First-principles data

formula	symmetry	functional	result
Pb3ZnS2Se2	No. 156	LAK	unit-cell volume (Z = 1) 266.1 Å³
Pb4Sn3S6Se	No. 8	N12	conventional cell volume 728.0 Å³; number of formula units Z 2; volume per atom 26.00 Å³
ordered Hf1.5Ti0.5AlC	No. 187	r2SCAN	unit cell volume 253.9 Å³; number of atoms in the cell 16
LaAuO3	No. 11	r2SCAN	unit cell volume 157.7 Å³; number of atoms in the cell 10
K2AgNbS4	No. 82	r²SCAN+rVV10	volume of the unit cell (Z = 2) 435.4 Å³; volume per atom 27.21 Å³
TaPo2Te3	No. 63	vdW-DF-cx	unit cell volume 737.5 Å³; number of formula units Z 4
Hg7Se4Te3	No. 160	MACE-MPA-0 (machine-learned potential)	cell volume V (hexagonal axes) 1122 Å³; number of formula units Z 3
LiSr4BiTe3	No. 129	r²SCAN+rVV10	unit cell volume (18 atoms) 622.6 Å³
RbKNa4H6	No. 12	r²SCAN+D4	unit-cell volume (Z = 2) 422.4 Å³
ScInN2	P3m1	LDA	cell volume V 58.04 Å³; number of formula units Z 1
Zr(CN2)2	No. 15	r²SCAN+rVV10	cell volume V 422.8 Å³; number of atoms in the cell 28
YTlSnI6	No. 149	MS-PBEl	volume of the unit cell (Z = 1) 442.9 Å³